Within r2SCAN, Pt₅Rh₆Fe (No. 71) is found to have a states at Fermi level with spin-orbit coupling of 1.20 per eV per atom and a cohesive energy with spin-orbit coupling of 5.24 eV/atom.
AlBiS₂ (No. 13) was studied in r2SCAN, where its formation energy equals -0.9 eV/atom.